rVV10 predicts that VMo2TaS8 (P-6m2) has a lattice constant a of 3.255 Å and a lattice constant c of 24.54 Å.
r²SCAN predicts that the manganese gold antimonide MnAu5Sb (P4/mmm, No. 123) has a field gradient Vzz (Mn) of -0.40 ×10²¹ V/m², a field gradient's asymmetry (Mn) of 0.03, a quadrupole coupling size (Mn) of 3.20 MHz, a highest NQR line (Mn) of 0.958 MHz, a field gradient Vzz (Sb) of 8.86 ×10²¹ V/m² and a field gradient's asymmetry (Sb) of 0.07.
GLLB-SC predicts that Au2ZnSiSe4 (Pmn2_1, No. 31) (-3% uniaxial strain along [001]) has a calculated smallest direct gap of 1.853 eV.
PBEsol gives the scandium gallium zinc oxide ScGaZnO4 (R3m, No. 160) (on the lattice of InGaZnO4) (remark: without LO-TO splitting) a top optical phonon of 613 cm⁻¹.
r2SCAN+rVV10 gives MnOSe (Pnma, No. 62) a volume of 16 Å³ per atom.
r²SCAN gives intermetallic BaCa2 (Fd-3m, No. 227) a net moment of 0.0 μB per atom.
r²SCAN gives the calcium silver indium germanide Ca2Ag3InGe4 (P-4m2, No. 115) a resistivity times mean free path along worst axis of 82.5 ×10⁻¹⁶ Ω m².
r²SCAN predicts that the lithium uranium nitride LiUN2 (I4_1/amd, No. 141) (at 300 K) has a lattice thermal conductivity of 11 W/(m K), an isotopically pure lattice thermal conductivity of 11 W/(m K), a lattice thermal conductivity in 100 nm grains of 5.4 W/(m K), a lattice thermal diffusivity of 4.2 mm²/s, an isochoric heat capacity of 2.52 MJ/(m³ K) and a heat capacity weighted anharmonic linewidth percent of frequency of 2.5.